{"formula": "SmCu2Ge2", "sg": "I4/mmm, No. 139", "xc": "hybrid DFT (HSE06)", "remark": "not the ground state", "unit cell volume (10 atoms) [Å³]": 182.1}
{"formula": "Na2Ni2NpS4", "sg": "C2/m, No. 12", "xc": "DFT (r2SCAN)", "unit cell volume [Å³]": 351.0, "number of formula units Z": 2}
{"formula": "In2GaAlO6", "sg": "R3, No. 146", "xc": "DFT (PBE)", "unit cell volume (hexagonal axes) [Å³]": 336.2, "number of formula units Z": 3, "volume per atom [Å³]": 11.21}
{"formula": "ScBi3Se2Te4", "sg": "Pm", "xc": "SevenNet-0+D3(BJ) (machine-learned potential)", "unit cell volume [Å³]": 304.9, "number of atoms in the cell": 10}
{"formula": "TiAlNb2O8", "sg": "C222", "xc": "DFT (r2SCAN)", "unit cell volume (Z = 2) [Å³]": 284.1, "volume per atom [Å³]": 11.84}
{"formula": "TaVO5", "sg": "Pm, No. 6", "xc": "DFT (PBE)", "unit cell volume [Å³]": 90.28, "number of formula units Z": 1, "volume per atom [Å³]": 12.90}
{"formula": "CaSrNF", "sg": "R3m, No. 160", "xc": "DFT (r2SCAN)", "unit cell volume (hexagonal axes, Z = 3) [Å³]": 205.7}
{"formula": "Co2NiGa", "sg": "P4/mmm, No. 123", "xc": "PET-OMat-S (machine-learned potential)", "unit cell volume (4 atoms) [Å³]": 46.28, "volume per atom [Å³]": 11.57}
{"formula": "Sn3SiO8", "sg": "P3m1, No. 156", "xc": "DFT (r2SCAN)", "unit cell volume [Å³]": 303.0, "number of formula units Z": 1}
{"formula": "BaCaCu", "sg": "I4mm, No. 107", "xc": "PET-OMAD-S (machine-learned potential)", "unit cell volume (6 atoms) [Å³]": 191.4, "volume per atom [Å³]": 31.89}
{"formula": "KLiH2O2", "sg": "Amm2", "xc": "DFT (PBE)", "unit cell volume [Å³]": 153.9, "number of formula units Z": 2, "volume per atom [Å³]": 12.82}
{"formula": "Ca2HFBr2", "sg": "P-4m2, No. 115", "xc": "hybrid DFT (HSE06)", "unit cell volume (6 atoms) [Å³]": 130.8, "volume per atom [Å³]": 21.81}